Li2PbTeO6 (Pnn2, no. 34); r²SCAN+rVV10; unit cell volume: 216.0 Å³; number of formula units Z: 2
Ga2Si2O7 (C2/m, no. 12); HSE; unit cell volume (Z = 2): 228.4 Å³